First-principles data

Nb1 O4 Sn1 (Cm); r2SCAN; Pugh's ratio B/G: 2.59; longitudinal elastic wave velocity (v_l): 6.43 km s⁻¹; v_t: 3.25 km s⁻¹; average elastic wave velocity v_m: 3.64 km s⁻¹; Debye temp.: 458 K; lower limit of lattice thermal conductivity: 1.3 W/m-K
Nb6 Sc1 Sn6 (P6/mmm); r2SCAN (remark: metallic, and in good metals electrons carry most of the heat); Pugh's ratio B/G: 1.56; longitudinal elastic wave velocity (v_l): 5.33 km s⁻¹; v_t: 3.13 km s⁻¹; average elastic wave velocity v_m: 3.47 km s⁻¹; Debye temp.: 373 K; lower limit of lattice thermal conductivity: 0.84 W/m-K
Ga1 La4 Pd12 (Im-3m); r2SCAN (remark: metallic, and in good metals electrons carry most of the heat); Pugh's ratio B/G: 4.76; longitudinal elastic wave velocity (v_l): 3.95 km s⁻¹; v_t: 1.60 km s⁻¹; average elastic wave velocity v_m: 1.81 km s⁻¹; Debye temp.: 203 K; lower limit of lattice thermal conductivity: 0.56 W/m-K
Ba2(ClO2)4·7H2O (C2/c); r²SCAN+rVV10; Pugh's ratio B/G: 2.04; longitudinal elastic wave velocity (v_l): 4.23 km s⁻¹; v_t: 2.30 km s⁻¹; average elastic wave velocity v_m: 2.57 km s⁻¹; Debye temp.: 345 K; lower limit of lattice thermal conductivity: 1.0 W/m-K
Co1 Ge1 Rh1 Zn1 (F-43m); r2SCAN (remark: metallic, and in good metals electrons carry most of the heat); Pugh's ratio B/G: 2.91; longitudinal elastic wave velocity (v_l): 5.24 km s⁻¹; v_t: 2.54 km s⁻¹; average elastic wave velocity v_m: 2.86 km s⁻¹; Debye temp.: 365 K; lower limit of lattice thermal conductivity: 1.1 W/m-K
Ag6NbF12 (R-3); r2SCAN (remark: metallic, and in good metals electrons carry most of the heat); Pugh's ratio B/G: 9.47; longitudinal elastic wave velocity (v_l): 3.07 km s⁻¹; v_t: 0.93 km s⁻¹; average elastic wave velocity v_m: 1.06 km s⁻¹; Debye temp.: 126 K; lower limit of lattice thermal conductivity: 0.44 W/m-K
Ge3 Ni1 Y3 (C2/m); r2SCAN (remark: metallic, and in good metals electrons carry most of the heat); Pugh's ratio B/G: 1.52; longitudinal elastic wave velocity (v_l): 5.26 km s⁻¹; v_t: 3.11 km s⁻¹; average elastic wave velocity v_m: 3.45 km s⁻¹; Debye temp.: 374 K; lower limit of lattice thermal conductivity: 0.85 W/m-K
Ca2 N1 O3 P1 (Pnma); r2SCAN; Pugh's ratio B/G: 2.06; longitudinal elastic wave velocity (v_l): 7.05 km s⁻¹; v_t: 3.83 km s⁻¹; average elastic wave velocity v_m: 4.27 km s⁻¹; Debye temp.: 550 K; lower limit of lattice thermal conductivity: 1.5 W/m-K
As1 Sn1 Te3 (P21/m); r²SCAN+rVV10 (remark: metallic, and in good metals electrons carry most of the heat); Pugh's ratio B/G: 2.51; longitudinal elastic wave velocity (v_l): 2.71 km s⁻¹; v_t: 1.38 km s⁻¹; average elastic wave velocity v_m: 1.55 km s⁻¹; Debye temp.: 146 K; lower limit of lattice thermal conductivity: 0.31 W/m-K
O5 V2 (C2/m); r2SCAN; Pugh's ratio B/G: 1.84; longitudinal elastic wave velocity (v_l): 5.70 km s⁻¹; v_t: 3.20 km s⁻¹; average elastic wave velocity v_m: 3.56 km s⁻¹; Debye temp.: 453 K; lower limit of lattice thermal conductivity: 1.2 W/m-K
Cr1 S6 Ti3 (R-3); r2SCAN; Pugh's ratio B/G: 1.18; longitudinal elastic wave velocity (v_l): 6.15 km s⁻¹; v_t: 3.87 km s⁻¹; average elastic wave velocity v_m: 4.26 km s⁻¹; Debye temp.: 487 K; lower limit of lattice thermal conductivity: 1.1 W/m-K
Co4AuAl5 (P4/mmm); r2SCAN (remark: metallic, and in good metals electrons carry most of the heat); Pugh's ratio B/G: 1.83; longitudinal elastic wave velocity (v_l): 6.20 km s⁻¹; v_t: 3.48 km s⁻¹; average elastic wave velocity v_m: 3.88 km s⁻¹; Debye temp.: 500 K; lower limit of lattice thermal conductivity: 1.4 W/m-K